Simulation summary

DFT-r2SCAN run on Mg12IrIn6 (space group R-3, #148) finished: reflectance (450 nm) = 77 %, reflectance (550 nm) = 77 %, reflectance (633 nm) = 77 %, reflectance (650 nm) = 78 %
DFT-r2SCAN run on MgMn2Ga2 (space group P4/mbm) finished: reflectance (450 nm) = 52 %, reflectance (550 nm) = 61 %, reflectance (633 nm) = 65 %, reflectance (650 nm) = 65 %
DFT-r2SCAN run on Nb2CoB2 (space group Immm, #71) finished: reflectance (450 nm) = 47 %, reflectance (550 nm) = 52 %, reflectance (633 nm) = 52 %, reflectance (650 nm) = 53 %
DFT-r2SCAN run on Ba3Ca4Au4 (space group Immm, #71) finished: reflectance (450 nm) = 58 %, reflectance (550 nm) = 64 %, reflectance (633 nm) = 68 %, reflectance (650 nm) = 68 %
DFT-r2SCAN run on Ca2PdSn2 (space group P4/mbm, #127) finished: reflectance (450 nm) = 52 %, reflectance (550 nm) = 52 %, reflectance (633 nm) = 56 %, reflectance (650 nm) = 56 %
DFT-r2SCAN run on Ti2CuZn (space group P4/mmm) finished: reflectance (450 nm) = 48 %, reflectance (550 nm) = 49 %, reflectance (633 nm) = 46 %, reflectance (650 nm) = 46 %
DFT-r2SCAN run on Sr3Ir4Ge4 (space group Immm, #71) finished: reflectance (450 nm) = 48 %, reflectance (550 nm) = 53 %, reflectance (633 nm) = 54 %, reflectance (650 nm) = 53 %
DFT-r2SCAN run on Ti2V3Mo4 (space group P-3m1) finished: reflectance (450 nm) = 58 %, reflectance (550 nm) = 60 %, reflectance (633 nm) = 60 %, reflectance (650 nm) = 60 %
DFT-r2SCAN run on Ni3Zn2Al8 (space group Cmmm, #65) finished: reflectance (450 nm) = 55 %, reflectance (550 nm) = 54 %, reflectance (633 nm) = 49 %, reflectance (650 nm) = 49 %
DFT-r2SCAN run on YMgPt2 (space group P4/mmm, #123) finished: reflectance (450 nm) = 51 %, reflectance (550 nm) = 69 %, reflectance (633 nm) = 77 %, reflectance (650 nm) = 77 %
DFT-r2SCAN run on Y5Pd4Ag (space group P4/mmm, #123) finished: reflectance (450 nm) = 33 %, reflectance (550 nm) = 46 %, reflectance (633 nm) = 57 %, reflectance (650 nm) = 60 %
DFT-r2SCAN run on Ca2Au3P (space group Pmm2, #25) finished: reflectance (450 nm) = 41 %, reflectance (550 nm) = 35 %, reflectance (633 nm) = 37 %, reflectance (650 nm) = 39 %
DFT-r2SCAN run on TaVB4 (space group P6/mmm, #191) finished: reflectance (450 nm) = 49 %, reflectance (550 nm) = 61 %, reflectance (633 nm) = 72 %, reflectance (650 nm) = 73 %
DFT-r2SCAN run on Zr6NiAs2 (space group P-62m, #189) finished: reflectance (450 nm) = 48 %, reflectance (550 nm) = 54 %, reflectance (633 nm) = 53 %, reflectance (650 nm) = 52 %
DFT-r2SCAN run on TaMo5 (space group Cmmm, #65) finished: reflectance (450 nm) = 59 %, reflectance (550 nm) = 58 %, reflectance (633 nm) = 58 %, reflectance (650 nm) = 59 %
DFT-r2SCAN run on SrCrNiAs2 (space group I-4m2, #119) finished: reflectance (450 nm) = 37 %, reflectance (550 nm) = 40 %, reflectance (633 nm) = 38 %, reflectance (650 nm) = 38 %
DFT-r2SCAN run on ScCu4P2 (space group R-3m, #166) finished: reflectance (450 nm) = 47 %, reflectance (550 nm) = 48 %, reflectance (633 nm) = 52 %, reflectance (650 nm) = 52 %
DFT-r2SCAN run on La3CuAu2 (space group Cmmm, #65) finished: reflectance (450 nm) = 44 %, reflectance (550 nm) = 66 %, reflectance (633 nm) = 55 %, reflectance (650 nm) = 55 %
DFT-r2SCAN run on La2AuC2 (space group C2/c, #15) finished: reflectance (450 nm) = 19 %, reflectance (550 nm) = 45 %, reflectance (633 nm) = 52 %, reflectance (650 nm) = 52 %
DFT-r2SCAN run on PdIn (space group Cmcm) finished: reflectance (450 nm) = 45 %, reflectance (550 nm) = 56 %, reflectance (633 nm) = 75 %, reflectance (650 nm) = 77 %
DFT-r2SCAN run on TbHg (space group Pm-3m, #221) finished: reflectance (450 nm) = 52 %, reflectance (550 nm) = 49 %, reflectance (633 nm) = 48 %, reflectance (650 nm) = 48 %
DFT-r2SCAN run on Nb14MoIr (space group P4/mmm, #123) finished: reflectance (450 nm) = 59 %, reflectance (550 nm) = 61 %, reflectance (633 nm) = 62 %, reflectance (650 nm) = 62 %
DFT-r2SCAN run on MnPt5Sb (space group P4/mmm, #123) finished: reflectance (450 nm) = 64 %, reflectance (550 nm) = 65 %, reflectance (633 nm) = 64 %, reflectance (650 nm) = 64 %
DFT-r2SCAN run on Sc4NiIr2Zn (space group R-3m) finished: reflectance (450 nm) = 32 %, reflectance (550 nm) = 37 %, reflectance (633 nm) = 45 %, reflectance (650 nm) = 47 %